Simulation summary

Task: estimate the r2SCAN result for Na2Cd3Cl8 [R-3m].
Answer: volume of the unit cell (hexagonal axes, Z = 3) 1013 Å³ and volume per atom 25.97 Å³

Task: estimate the SevenNet-l3i5 (machine-learned potential) result for Pd$_{2}$Pb [P6$_{3}$/mmc].
Answer: cell volume V (6 atoms) 111.5 Å³

Q: What does LDA give for YSc$_{2}$Ga$_{2}$N$_{5}$ [Imm2]?
A: The cell volume (Z = 2) is 219.5 Å³.

Q: What does PBEsol give for CuRh$_{2}$O$_{4}$ [Fd$\bar{3}$m]?
A: The unit cell volume is 609.6 Å³, the number of atoms in the cell is 56 and the volume per atom is 10.89 Å³.

Q: What does LDA give for wurtzite boron monophosphide?
A: The unit cell volume (4 atoms) is 45.28 Å³.

Task: estimate the PBEsol result for RuNiSi2 [P4/mmm].
Answer: unit cell volume (Z = 1) 46.61 Å³

Q: What does MACE-MPA-0 (machine-learned potential) give for iridium monosilicide [P2$_{1}$3]?
A: The unit cell volume is 105.5 Å³ and the number of atoms in the cell is 8.

Task: estimate the r2SCAN result for Sr$_{3}$N$_{2}$Te [P2$_{1}$/c].
Answer: cell volume V (24 atoms) 597.4 Å³

Task: estimate the AM05 result for Ta$_{3}$W$_{2}$Mo [Cmmm].
Answer: volume of the conventional unit cell (12 atoms) 196.1 Å³ and volume per atom 16.35 Å³

Q: What does MACE-MPA-0 (machine-learned potential) give for Nb$_{2}$CrB$_{6}$ [P6/mmm]?
A: The unit cell volume is 79.99 Å³ and the number of formula units Z is 1.

Task: estimate the r2SCAN+rVV10 result for (ClO$_{2}$)PF$_{6}$ [Cmm2].
Answer: unit cell volume 253.0 Å³, number of formula units Z 2 and volume per atom 12.65 Å³

Task: estimate the MS-B86bl result for FeB-type titanium monosilicide [Pnma].
Answer: unit cell volume 119.0 Å³ and number of atoms in the cell 8

Q: What does PBEsol give for Pd$_{5}$Ni [P4/mmm]?
A: The volume of the conventional unit cell is 83.58 Å³ and the number of atoms in the cell is 6.

Task: estimate the optB86b-vdW result for LaTiNiAs$_{2}$ [I$\bar{4}$m2].
Answer: unit cell volume 192.4 Å³, number of atoms in the cell 10 and volume per atom 19.24 Å³

Task: estimate the r2SCAN+rVV10 result for MgCdZnSe3 [Cm].
Answer: unit cell volume 306.9 Å³ and number of formula units Z 2

Q: What does r2SCAN+rVV10 give for ScBr$_{2}$I [C2/m]?
A: The volume of the unit cell (Z = 2) is 240.8 Å³.

Task: estimate the r2SCAN result for In$_{2}$IrO$_{5}$ [P2$_{1}$/c].
Answer: unit cell volume (Z = 4) 372.8 Å³

Task: estimate the rev-vdW-DF2 result for FrCsKLaI$_{6}$ [F$\bar{4}$3m].
Answer: cell volume (40 atoms) 2098 Å³

Task: estimate the HSE06 result for indium monophosphide [P6$_{3}$/mmc].
Answer: cell volume V 83.54 Å³, number of atoms in the cell 4 and volume per atom 20.88 Å³

Q: What does rev-vdW-DF2 give for monoclinic tungsten(IV) oxide?
A: The conventional cell volume is 134.4 Å³ and the number of atoms in the cell is 12.

Q: What does r2SCAN give for TiNb$_{4}$C$_{4}$ [Cm]?
A: The unit cell volume (Z = 2) is 219.4 Å³.

Task: estimate the PET-OMat-S (machine-learned potential) result for caesium lead triiodide [Pm$\bar{3}$m].
Answer: cell volume V (5 atoms) 261.6 Å³

Q: What does LDA give for InGa$_{4}$P$_{2}$Sb$_{3}$ [Imm2]?
A: The unit cell volume is 512.9 Å³, the number of atoms in the cell is 20 and the volume per atom is 25.65 Å³.

Task: estimate the r2SCAN result for LiGeTaO$_{5}$ [Cc].
Answer: conventional cell volume 408.3 Å³ and number of atoms in the cell 32

Task: estimate the r2SCAN+rVV10 result for Mg$_{3}$In$_{2}$Cl$_{8}$ [P6$_{3}$mc].
Answer: unit cell volume 702.5 Å³, number of atoms in the cell 26 and volume per atom 27.02 Å³

Q: What does r2SCAN+U give for CuNi$_{3}$O$_{4}$ [I4/mmm]?
A: The cell volume is 146.7 Å³, the number of atoms in the cell is 16 and the volume per atom is 9.170 Å³.

Task: estimate the TM result for Ta$_{3}$AlC$_{2}$ MAX phase.
Answer: unit cell volume (Z = 2) 157.3 Å³

Task: estimate the r2SCAN result for La$_{2}$CoIn$_{5}$Ga$_{5}$ [I$\bar{4}$m2].
Answer: volume of the conventional unit cell 597.1 Å³ and number of atoms in the cell 26

Q: What does PBEsol give for CaPtZn$_{3}$ [Cmcm]?
A: The conventional cell volume (20 atoms) is 364.3 Å³ and the volume per atom is 18.22 Å³.

Task: estimate the PBEsol result for Zn4S2SeTe [R3m].
Answer: volume of the unit cell (hexagonal axes) 529.2 Å³ and number of formula units Z 3

Q: What does PBEsol give for DyRuAsO [P4/nmm]?
A: The cell volume (8 atoms) is 127.5 Å³ and the volume per atom is 15.93 Å³.

Task: estimate the SCAN result for lithium monoboride [P6$_{3}$/mmc].
Answer: cell volume V 43.27 Å³ and number of formula units Z 2